Computed values

According to r²SCAN, a randomly substituted solid solution of Cr₀.₃₈₁Mo₀.₆₁₉Si₂ in P6₂22 has a mixing energy of 20.8 meV/atom, an interaction parameter of 0.264 eV per shared site, a density of 5.90 g/cm³ and a volume above Vegard's law of 0.6 %.
According to r²SCAN, a random alloy of Fe0.5Ta0.5B in Cmcm has a mixing energy of 143.9 meV/atom, an interaction parameter of 1.151 eV per shared site, a net spin moment of 0.59 μB/atom, a density of 10.73 g/cm³ and a volume above Vegard's law of 4.6 %.
At the r²SCAN level, a random alloy of Zr0.5Y0.5B12 in Fm-3m shows a mixing energy of -1.3 meV/atom, an interaction parameter of -0.068 eV per shared site, a density of 3.54 g/cm³ and a volume above Vegard's law of 0.0 %.
At the r2SCAN+rVV10 level, a randomly substituted solid solution of CdSe₀.₅S₀.₅ in P6₃mc shows a mixing energy of 4.0 meV/atom, an interaction parameter of 0.032 eV per shared site, a density of 5.23 g/cm³ and a volume above Vegard's law of -0.1 %.
According to r2SCAN+rVV10, a randomly substituted solid solution of CdS₀.₁₁₄Te₀.₈₈₆ in F4̄3m has a mixing energy of 10.1 meV/atom, an interaction parameter of 0.200 eV per shared site, a density of 5.71 g/cm³ and a volume above Vegard's law of -0.3 %.
According to r²SCAN, a randomly substituted solid solution of Au₀.₅W₀.₅ in Im3̄m (remark: The cell didn't keep the structure that is given, since its atoms lie 0.37 Å (rms) from their sites and it was strained by 9%, so its values are those of a distorted form) has a mixing energy of 428.8 meV/atom, an interaction parameter of 1.715 eV per shared site, a density of 18.84 g/cm³ and a volume above Vegard's law of 1.9 %.
At the r²SCAN level, a randomly substituted solid solution of Mg₁.₈Zn₀.₂PN₃ in Cmc2₁ shows a mixing energy of 0.5 meV/atom, an interaction parameter of 0.017 eV per shared site, a density of 3.34 g/cm³ and a volume above Vegard's law of 0.0 %.
According to r2SCAN+U, a randomly substituted solid solution of SrGe₀.₇₅Mo₀.₂₅O₃ in Pm3̄m has a mixing energy of -0.7 meV/atom, an interaction parameter of -0.020 eV per shared site, a net spin moment of 0.00 μB/atom, a density of 6.18 g/cm³ and a volume above Vegard's law of 0.4 %.
According to r2SCAN+rVV10, a randomly substituted solid solution of Ti₀.₇₆₂V₀.₂₃₈Te₂ in P3̄m1 has a mixing energy of -4.8 meV/atom, an interaction parameter of -0.079 eV per shared site, a net spin moment of 0.15 μB/atom, a density of 6.22 g/cm³ and a volume above Vegard's law of 0.2 %.
At the r²SCAN level, a randomly substituted solid solution of Cu₀.₂₅Mg₀.₇₅WO₄ in P2/c shows a mixing energy of 5.9 meV/atom, an interaction parameter of 0.188 eV per shared site and a density of 7.15 g/cm³.
At the r2SCAN+U level, a randomly substituted solid solution of Mn₀.₅Ni₀.₅O in Fm3̄m shows a mixing energy of 11.4 meV/atom, an interaction parameter of 0.091 eV per shared site and a density of 6.03 g/cm³.
At the r²SCAN level, a randomly substituted solid solution of Zr₀.₅Ti₀.₅C in Fm3̄m shows a mixing energy of 77.7 meV/atom, an interaction parameter of 0.622 eV per shared site, a density of 5.81 g/cm³ and a volume above Vegard's law of 1.1 %.
At the r2SCAN+rVV10 level, a randomly substituted solid solution of Zr₀.₇₅₈Sn₀.₂₄₂Se₂ in P3̄m1 shows a mixing energy of 32.8 meV/atom, an interaction parameter of 0.536 eV per shared site, a density of 5.45 g/cm³ and a volume above Vegard's law of 0.8 %.
At the r2SCAN+rVV10 level, a randomly substituted solid solution of Ga₀.₃₇₅In₀.₆₂₅Se in P6₃/mmc shows a mixing energy of 12.2 meV/atom, an interaction parameter of 0.104 eV per shared site, a density of 5.30 g/cm³ and a volume above Vegard's law of 0.2 %.
At the r²SCAN level, a randomly substituted solid solution of Cu₃AsS₂.₅Se₁.₅ in I4̄2m shows a mixing energy of 7.1 meV/atom, an interaction parameter of 0.060 eV per shared site, a density of 4.99 g/cm³ and a volume above Vegard's law of 0.0 %.